Fe3Zn (No. 225) / OFR2 / unit cell volume (Z = 4) 187.0 Å³
CoIn2Sc (No. 63) / r2SCAN meta-GGA / unit cell volume 305.3 Å³ / number of formula units Z 4
CoGeW (No. 189) / DFT (PBEsol) / unit cell volume 118.1 Å³ / number of atoms in the cell 9
AlN5Sc4 (No. 87) / DFT (PBEsol) / unit cell volume 213.8 Å³ / number of formula units Z 2 / volume per atom 10.69 Å³
HgPbTe2 (No. 123) / PET-OMat-S (machine-learned potential) / unit cell volume (Z = 2) 254.7 Å³
lithium stannate (No. 36) / PET-MAD-S 1.6 (machine-learned potential) / unit cell volume 286.6 Å³ / number of formula units Z 4
BiO12Pb3V3 (No. 9) / rev-vdW-DF2 / unit cell volume (76 atoms) 1262 Å³
Tl2Cu2ThSe4 (C2/m) / r2SCAN+rVV10 / unit cell volume (Z = 2) 455.9 Å³
ordered In0.5Ga0.5Se (No. 160) / rVV10 / unit cell volume (hexagonal axes) 336.2 Å³ / number of atoms in the cell 12 / volume per atom 28.02 Å³
F7InSc2 (No. 65) / r2SCAN meta-GGA / unit cell volume (20 atoms) 287.5 Å³
Al3AsGa3P5 (No. 1) / HSE06 hybrid DFT / unit cell volume 250.3 Å³ / number of atoms in the cell 12
Fe2CuGe (P-3m1) / r2SCAN meta-GGA / unit cell volume (Z = 18) 905.8 Å³
Bi2F7Rb (No. 5) / HSE06 hybrid DFT / unit cell volume 376.6 Å³ / number of formula units Z 2
Rh2Ta (No. 65) / r2SCAN meta-GGA / unit cell volume 179.3 Å³ / number of formula units Z 4
HgCr2Se4 (Fd-3m) / rVV10 / unit cell volume 1317 Å³ / number of formula units Z 8
SrLaCuSe3 (Pnma) / r2SCAN meta-GGA / unit cell volume (Z = 4) 607.9 Å³
Ba3Ti2S7 (I4/mmm) / HISS / unit cell volume 571.3 Å³ / number of formula units Z 2 / volume per atom 23.80 Å³
Al8CsNi14P2 (No. 123) / r2SCAN meta-GGA / unit cell volume 336.0 Å³ / number of atoms in the cell 25 / volume per atom 13.44 Å³
NbNi2 (No. 139) / DFT-LDA / unit cell volume 74.74 Å³ / number of atoms in the cell 6 / volume per atom 12.46 Å³
ordered SrAu2Sn0.5Ge1.5 (No. 115) / r2SCAN meta-GGA / unit cell volume 223.8 Å³ / number of atoms in the cell 10
ordered MgS0.25Se0.25Te0.5 (No. 156) / MACE-MPA-0 (machine-learned potential) / unit cell volume 237.5 Å³ / number of atoms in the cell 8
HfInZr (No. 129) / r2SCAN meta-GGA / unit cell volume (6 atoms) 138.7 Å³
Au8InSn2 (No. 12) / HSE06 hybrid DFT / unit cell volume (22 atoms) 420.0 Å³ / volume per atom 19.09 Å³
Al2Ga2N7Sc3 (No. 166) / HSE06 hybrid DFT / unit cell volume (hexagonal axes) 413.9 Å³ / number of atoms in the cell 42
O6WZn3 (No. 113) / r2SCAN+rVV10 / unit cell volume (Z = 2) 230.4 Å³ / volume per atom 11.52 Å³
Ba2H2S (No. 139) / HSE06 hybrid DFT / unit cell volume 227.4 Å³ / number of formula units Z 2
GeSi3Sn2 (No. 44) / PBE+D3(BJ) / unit cell volume 302.6 Å³ / number of atoms in the cell 12
ordered BeZnS1.5Se0.5 (No. 156) / SevenNet-0 (machine-learned potential) / unit cell volume (8 atoms) 145.3 Å³
gold(III) fluoride (No. 166) / vdW-DF3-opt1 / unit cell volume (hexagonal axes, Z = 3) 215.2 Å³
InNb3 (No. 225) / DFT (PBE) / unit cell volume 303.6 Å³ / number of formula units Z 4 / volume per atom 18.98 Å³
Co3Li3MnO8 (No. 12) / r2SCAN+U / unit cell volume (Z = 2) 258.9 Å³
Sn2GeSi3N8 (Cc) / MS1 / unit cell volume 713.9 Å³ / number of formula units Z 4